Simulation summary

Q: What does r2SCAN give for collinsite (Ca<sub>2</sub>Mg(PO<sub>4</sub>)<sub>2</sub>·2H<sub>2</sub>O)?
A: The E<sub>form</sub> is -2.44 eV per atom.

Task: estimate the r2SCAN result for CaSc2O4 (Pnma).
Answer: E<sub>form</sub> -3.69 eV per atom

Q: What does PET-OMat-S (machine-learned potential) give for Ba<sub>2</sub>ZnSb<sub>2</sub> (Cmc2<sub>1</sub>)?
A: The E<sub>form</sub> is -0.82 eV per atom.

Q: What does LDA give for Ge<sub>5</sub>C<sub>3</sub> (R3m) (remark: doubtful: it includes the strain energy of another functional's geometry)?
A: The E<sub>form</sub> is 0.52 eV per atom.

Task: estimate the r2SCAN result for Mg<sub>3</sub>PdAu (Cmcm).
Answer: E<sub>form</sub> -0.56 eV per atom

Q: What does PBEsol give for Fe<sub>2</sub>Ni<sub>4</sub>SeS<sub>3</sub> (Cm)?
A: The E<sub>form</sub> is -0.40 eV per atom.

Q: What does HSE06 give for NaLiMnBr<sub>2</sub>Cl<sub>2</sub> (Pm)?
A: The E<sub>form</sub> is -1.69 eV per atom.

Task: estimate the RPA@r2SCAN result for Ni<sub>4</sub>GeSi (P4/mmm).
Answer: E<sub>form</sub> -0.18 eV per atom

Q: What does r2SCAN+rVV10 give for Pb(IO<sub>3</sub>)<sub>2</sub> (Pbcn)?
A: The E<sub>form</sub> is -0.67 eV per atom.
When Pb(IO3)2 (phase not stated) is measured, the formation enthalpy is -489 kJ/mol.

Q: What does PBEsol give for FrTl<sub>2</sub>NbSe<sub>4</sub> (I-42m)?
A: The E<sub>form</sub> is -0.69 eV per atom.

Task: estimate the r2SCAN+rVV10 result for KPuCl5 (C2/c).
Answer: E<sub>form</sub> -2.17 eV per atom

Q: What does r2SCAN+D3(BJ) give for Nb<sub>2</sub>W<sub>2</sub>S<sub>7</sub>Se (P3m1)?
A: The E<sub>form</sub> is -1.06 eV per atom.

Task: estimate the MACE-MPA-0 (machine-learned potential) result for K<sub>2</sub>CP<sub>2</sub> (C2/m).
Answer: E<sub>form</sub> -0.12 eV per atom

Task: estimate the r2SCAN result for CaHf<sub>5</sub>Pd (Cmcm).
Answer: E<sub>form</sub> -0.18 eV per atom

Task: estimate the r2SCAN+rVV10 result for Nb<sub>2</sub>SeO<sub>6</sub> (P2<sub>1</sub>).
Answer: E<sub>form</sub> -2.31 eV per atom

Q: What does MS-B86bl give for Lu<sub>3</sub>SiN (Cmcm) (remark: doubtful: it includes the strain energy of another functional's geometry)?
A: The E<sub>form</sub> is -0.93 eV per atom.